Q: What does DFT (r2SCAN) give for RuCa3NaO6 (No. 167)?
A: The phonon MFP at 50% of cumulative κL at 300 K from the Boltzmann transport equation with r2SCAN is 23.4 nm and the four-phonon contribution to the total scattering rate of heat-carrying phonons at 300 K (BTE, r2SCAN) is 7.0 %.